First-principles data

CuIn2S4 (I-4) | DFT (PBEsol) | volume of the conventional unit cell (Z = 2) 313.0 Å³
tetragonal Ti$_5$Te$_4$ (I4/m, tetragonal) | r2SCAN meta-GGA | volume of the conventional unit cell 417.1 Å³ | number of atoms in the cell 18 | volume per atom 23.17 Å³
FeSb$_3$ skutterudite | r2SCAN meta-GGA | volume of the conventional unit cell (Z = 8) 771.1 Å³
hexagonal GaSe (P6$_3$/mmc, hexagonal) | DFT-LDA | volume of the conventional unit cell (4 atoms) 94.80 Å³